LiMnPdSn (No. 216) / PBE / total magnetization per formula unit: 4.02 Bohr magnetons